Task: estimate the SevenNet-0 (machine-learned potential) result for isoferroplatinum (Pt₃Fe) (remark: not the ground state).
Answer: unit cell volume (Z = 1) 58.49 Å³

Q: What does PET-OMAD-S (machine-learned potential) give for Mg3AsCl3 [Pm-3m]?
A: The cell volume V (Z = 1) is 145.2 Å³ and the volume per atom is 20.74 Å³.

Q: What does r2SCAN meta-GGA give for Fe₃Ge [Immm]?
A: The cell volume V (8 atoms) is 98.32 Å³.

Task: estimate the r²SCAN+rVV10 result for La₁₁Ni₈Sb₁₁ [C2].
Answer: conventional cell volume 1542 Å³, number of atoms in the cell 60 and volume per atom 25.70 Å³

Q: What does r²SCAN+U+rVV10 give for K3NaFeCl6 [C2/m]?
A: The unit cell volume (22 atoms) is 618.4 Å³.

Task: estimate the HSE06 hybrid DFT result for Rb₂Li₂ThO₄ [C2/m].
Answer: unit cell volume 292.4 Å³ and number of atoms in the cell 18

Task: estimate the r2SCAN meta-GGA result for La₂Pt₂O₇ [Fd3̄m].
Answer: cell volume 1171 Å³, number of atoms in the cell 88 and volume per atom 13.31 Å³

Q: What does PET-OMat-S (machine-learned potential) give for Ba₃SrBi₂S [Immm]?
A: The cell volume V is 609.6 Å³ and the number of atoms in the cell is 14.

Task: estimate the MACE-MPA-0 (machine-learned potential) result for SrCdSn [P6₃mc].
Answer: volume of the conventional unit cell 175.3 Å³, number of formula units Z 2 and volume per atom 29.21 Å³

Q: What does PBE+U give for Ni2SeO6 [P42/mnm]?
A: The conventional cell volume is 180.9 Å³, the number of formula units Z is 2 and the volume per atom is 10.05 Å³.

Task: estimate the HSE06 hybrid DFT result for SrNi3 [R-3m] (remark: doubtful: the cells may be in different spin or electronic states, so their differences needn't come from the stated change).
Answer: unit cell volume (hexagonal axes, 12 atoms) 214.9 Å³

Q: What does r2SCAN meta-GGA give for CaZnSn [P6₃/mmc]?
A: The cell volume is 150.5 Å³, the number of atoms in the cell is 6 and the volume per atom is 25.09 Å³.

Task: estimate the r²SCAN+rVV10 result for C₁₅H₁₆N₄O₄ [C222₁].
Answer: unit-cell volume (156 atoms) 1413 Å³

Q: What does optB88-vdW give for Pt₂BeSi [Fm3̄m]?
A: The unit cell volume (16 atoms) is 212.1 Å³.

Q: What does HSE06 hybrid DFT give for Cr2Pt2AgAu3 [Fmmm]?
A: The volume of the conventional unit cell (32 atoms) is 522.1 Å³.

Q: What does HSE06+D3 give for V2O3F [Imma]?
A: The volume of the conventional unit cell is 248.9 Å³, the number of formula units Z is 4 and the volume per atom is 10.37 Å³.

Q: What does r2SCAN meta-GGA give for Pd2Au4In3 [C2/c]?
A: The unit cell volume is 656.8 Å³, the number of atoms in the cell is 36 and the volume per atom is 18.24 Å³.

Q: What does DFT (PBEsol) give for Zn₃SSe₂ [I4̄m2]?
A: The cell volume V (12 atoms) is 255.7 Å³.

Task: estimate the r2SCAN meta-GGA result for Ca₂MgIr₃Si₄ [P4̄m2].
Answer: cell volume 174.1 Å³ and number of formula units Z 1

Task: estimate the rev-vdW-DF2 result for hexagonal Bi₂Ge₂Te₅ [P3̄m1].
Answer: cell volume 281.2 Å³ and number of atoms in the cell 9

Task: estimate the r²SCAN+D3(BJ) result for chloromagnesite (MgCl₂).
Answer: cell volume V (hexagonal axes) 196.4 Å³, number of atoms in the cell 9 and volume per atom 21.82 Å³

Q: What does DFT (PBEsol) give for Cu₂Al [Cmmm]?
A: The volume of the unit cell is 147.4 Å³, the number of formula units Z is 4 and the volume per atom is 12.28 Å³.

Task: estimate the DFT-LDA result for Bi₃S₃O₂ [I4/mmm].
Answer: conventional cell volume (Z = 4) 641.8 Å³

Q: What does r²SCAN+rVV10 give for LiNdSe2 [R-3m]?
A: The cell volume (hexagonal axes) is 294.8 Å³ and the number of atoms in the cell is 12.